crystal	space group	theory	n_∞	optical dielectric constant	refractive index at 589 nm	birefringence Δn at long wavelengths	refractive-index anisotropy at 589 nm	Abbe's number
RbAgTeCl₆	P312	r2SCAN shifted to the HSE06 gap + spin-orbit coupling	1.92	3.68	2.00	0.048	0.068	13